crystal & symmetry & system & experiment & functional & remark & result \\
\hline
MoNiSi & Cmcm, #63 & - & - & hybrid DFT (HSE06) & - & theoretical band gap 0.00 eV \\
KNaAu2Se2 & P21/m & - & - & r2SCAN+rVV10, under hydrostatic pressure & - & bulk modulus K under hydrostatic loading 19 GPa \\
corundum-type In2O3 & R-3c & +2% biaxial strain in the (0001) plane, other dimensions held & - & DFT-PBE & doubtful & static dielectric constant ε$_0$ 15.7 \\
PdSeS & P2$_1$, #4 & - & - & r2SCAN+rVV10 & - & mass per unit volume 5.85 g/cm^3; energy relative to the most stable decomposition products 17 meV/atom; cohesive energy of the solid 3.72 eV/atom \\
K$_2$Nb$_4$O$_{11}$ & R3c, #161 & - & - & hybrid DFT (HSE06) & - & theoretical band gap 4.05 eV \\
Be4PN2 & Fd-3m & - & - & DFT (r2SCAN) & - & mass per unit volume 2.55 g/cm^3; cohesive energy of the solid 4.67 eV/atom; total density of states (TDOS) at E$_F$ 0.408 per eV per atom \\
Th$_3$MnSb$_4$N$_2$ & P4/nmm, #129 & - & - & DFT (r2SCAN) & - & largest local moment 4.09 μB; spontaneous magnetization 0.00 T; Fermi-level spin polarization magnitude 0.0 %; magnetic energy difference ΔE = E$_{other}$ − E$_{FM}$ (lowest-energy other order) -309 meV per magnetic atom \\
Lu(CN2)F & Pmmm & - & - & DFT (r2SCAN) & - & formation energy per atom -1.80 eV/atom \\
NaH$_2$PO$_4$ (sodium dihydrogen phosphate) & Fdd2, #43 & - & - & DFT (r2SCAN) & - & ion-clamped dielectric constant (r²SCAN) 2.28 \\
CsF5 & Imm2 & - & - & DFT (r2SCAN) & - & atomic volume 17.9 Å^3/atom \\
Na$_2$MgIn$_2$S$_5$ & R3m, #160 & - & - & DFT (r2SCAN) & - & atomic volume 20.6 Å^3/atom \\
Nb$_4$CoBe & F$\bar{4}$3m, #216 & - & - & DFT (r2SCAN) & - & mass per unit volume 7.85 g/cm^3; energy relative to the most stable decomposition products 195 meV/atom; cohesive energy of the solid 5.64 eV/atom; total density of states (TDOS) at E$_F$ 0.81 per eV per atom \\
NaHoIn$_6$ & Fm$\bar{3}$m, #225 & - & - & PBEsol, Reuss's bound at 300 K & - & Reuss-averaged bulk modulus at 300 K (PBEsol) 45 GPa \\
CuAu-ordered Ga$_{0.5}$Al$_{0.5}$N & - & - & - & PBE+D3 & - & theoretical band gap 2.77 eV \\
Cu2Al3 & P-3m1 & +2% biaxial strain in the (0001) plane, other dimensions held & - & DFT-PBEsol & - & density of states within about 0.2 eV of the Fermi energy 0.280 states/eV per atom; unscreened plasma energy averaged over polarisation directions 6.146 eV; ħω_p,ab 6.392 eV; bare c-axis plasma frequency ω$_p$,c 5.622 eV; ρ × λ (directional average) 12.30 10⁻¹⁶ Ω m²; ab-plane ρ × λ 11.55 10⁻¹⁶ Ω m² \\
Cs$_2$O (cesium oxide) & Pbcn, #60 & - & Cs2O (R-3m): formation enthalpy = -1.17 eV/atom (298 K) & r2SCAN+rVV10 & - & formation energy per atom -1.14 eV/atom \\
VNbN$_2$ & P$\bar{6}$m2, #187 & - & - & DFT (LDA) & - & mass per unit volume 7.611 g/cm^3; average distance from each atom to its closest neighbor 2.095 Å; lattice constant a 2.819 Å; unit-cell parameter c 5.448 Å; V–neighbour distance averaged over the 6 closest atoms 2.066 Å \\
SrPdCd$_2$ & Cmcm, #63 & - & - & DFT (r2SCAN) & - & mass per unit volume 7.22 g/cm^3; energy relative to the most stable decomposition products -23 meV/atom; cohesive energy of the solid 2.53 eV/atom; total density of states (TDOS) at E$_F$ 0.55 per eV per atom \\
Hf$_2$Pb$_2$B & P$\bar{3}$m1, #164 & - & - & DFT (r2SCAN) & - & formation energy per atom -0.27 eV/atom \\
RbLi2AcF6 & P4/mmm & - & - & DFT (r2SCAN) & - & electronic dielectric constant 2.44; lowest optical phonon frequency at Γ 72 cm⁻¹; highest phonon frequency at Γ with the non-analytical term correction 538 cm⁻¹; average polar-mode frequency ⟨ω⟩ 83 cm⁻¹ \\
CaMg$_4$SiSb$_2$ & R$\bar{3}$m, #166 & - & - & r2SCAN, averaged at 300 K & - & avg. m$_h$* 0.44 m_e \\
ScMg & Pm$\bar{3}$m, #221 & on the lattice of ScAg & - & DFT (r2SCAN) & - & C44 78.63 GPa; unscreened plasma energy averaged over polarisation directions 4.701 eV; ρ × λ (directional average) 9.425 10⁻¹⁶ Ω m²; ν$_H$ 0.283 \\
Hg$_2$ZnTe$_3$ & P3m1, #156 & - & - & SevenNet-0 (machine-learned potential) & - & formation energy per atom -0.28 eV/atom \\
La5Tl3Br & P63/mcm & - & - & DFT-PBE & - & mass per unit volume 7.90 g/cm^3; energy relative to the most stable decomposition products -26 meV/atom; cohesive energy of the solid 3.81 eV/atom; total density of states (TDOS) at E$_F$ 1.14 per eV per atom \\
AgScS$_2$ & P6$_3$mc, #186 & - & - & r2SCAN+rVV10 & - & static dielectric constant ε$_0$ 22.7 \\
NiCu & Cmmm, #65 & at 3 GPa & - & DFT-PBE & - & first-shell Ni bond distance (max.) 2.930 Å; volume change -1.685 % \\
Nd$_2$TiO$_2$Se$_3$ & C222$_1$, #20 & - & - & r2SCANh & - & mass per unit volume 5.93 g/cm^3 \\
YRuH3 & Cmcm & - & - & anisotropic Eliashberg theory in r2SCAN & - & anisotropic Migdal–Eliashberg critical temperature T$_c$ calculated with r²SCAN 8.0 K \\
Na$_2$Ag$_2$O$_3$ & C2/m, #12 & - & - & DFT (r2SCAN) & - & mass per unit volume 4.90 g/cm^3; cohesive energy of the solid 3.13 eV/atom; total density of states (TDOS) at E$_F$ 0.13 per eV per atom \\
Hf$_6$Ti$_7$B$_{16}$ & Immm, #71 & - & - & DFT (r2SCAN) & - & mass per unit volume 8.27 g/cm^3; energy relative to the most stable decomposition products 46 meV/atom; cohesive energy of the solid 6.75 eV/atom; total density of states (TDOS) at E$_F$ 0.41 per eV per atom \\
BaMnS2 & Cmcm & - & - & r2SCAN+rVV10 & - & atomic volume 24.9 Å^3/atom \\
K$_2$MgH$_4$ & I4/mmm, #139 & gap: HSE06, wavelength: 589, thickness: 500 & - & r2SCAN+rVV10 with independent particles and HSE06's gap, at long wavelengths & - & static refractive index in the independent-particle approximation 1.70; long-wavelength birefringence in the independent-particle approximation 0.001 \\